Calculated properties

chalcopyrite copper gallium selenide (CuGaSe2) (space group I-42d, No. 122) | PBEsol | directionally averaged linear coefficient of thermal expansion (CTE) at room temperature 7.745 10⁻⁶/K | Grüneisen parameter at room temperature 0.901 | C_P(T = 300 K) 95.00 J/(mol K) | standard entropy at 298.15 K 144.84 J/(mol K); vs experiment: linear thermal expansion coefficient 5.2 10⁻⁶/K (chalcopyrite, along c, 300 to 670 K)